At the r2SCAN+rVV10 level, cubic MgAl$_2$O$_4$(110) covered by cubic Cu$_3$TaSe$_4$(110) shows a shortest distance across of 2.03 Å. At the DFT-r2SCAN level, HfPt$_6$Cu (P4/mmm) shows a resistivity times mean free path along worst axis of 10.3 ×10⁻¹⁶ Ω m². At the r2SCAN+rVV10 and r2SCAN level, SrAu$_2$GeS$_4$ (I222) shows a strongest Raman line of 315 cm-1, a strongest Raman line percent of area of 32, a strongest Raman line efficiency of 3000 ×10⁻⁹ per cm per sr, a total Raman efficiency of 9200 ×10⁻⁹ per cm per sr and a mean electronic permittivity of 6.31. According to DFT-r2SCAN, Ba3Mg2Al7 (R-3m) has a shear modulus of 35.6 GPa, a Young's modulus of 84.7 GPa, a Poisson ratio of 0.19, a density of 3.62 g/cm³, a hydrostatic bulk modulus of 45.2 GPa and a universal anisotropy index of 0.05. At the DFT-r2SCAN level, CsVO$_3$ (Pbcm) shows a formation energy of -2.56 eV/atom. According to DFT-HSE06, RbCo(SeO$_4$)$_2$ (P$\bar{1}$) has a calculated band gap of 2.82 eV. At the r2SCAN+rVV10 level, trigonal AgScSe$_2$(10$\bar{1}$2) covered by monoclinic MoO$_2$(010) (remark: this method failed a lab check: work of separation) shows a work of separation of 0.668 J/m². At the DFT-r2SCAN level, Nb$_5$Mo$_4$Al (P4/mmm) shows a lattice constant a of 3.260 Å and a lattice constant c of 15.75 Å. According to DFT-HSE06, N on O's site in MgMoTeO6 (P21212) (site 4c at 0.23 0.17 0.21) (remark: further charges may be stable) has a transition level above valence band (+3/+2) of 1.14 eV, a transition level below conduction band (+3/+2) of 3.05 eV, a transition level above valence band (+2/+1) of 1.29 eV, a transition level below conduction band (+2/+1) of 2.90 eV, a transition level above valence band (+1/0) of 1.31 eV and a transition level below conduction band (+1/0) of 2.88 eV. According to r2SCAN with HSE06 band edges, 4H-SiC(000$\bar{1}$) covered by PdIn (remark: this method failed its lab check) has an electron barrier of 1.75 eV and a hole barrier of 1.39 eV. According to r2SCAN+rVV10, Ba2SbO2SBr (P21/m) has a field gradient Vzz (Br) of -1.77 ×10²¹ V/m², a field gradient's asymmetry (Br) of 0.86, a quadrupole coupling size (Br) of 13.2 MHz and a highest NQR line (Br) of 7.38 MHz. At the DFT-r2SCAN level, YMg$_2$In (P4/mmm) shows a formation energy of -0.35 eV/atom.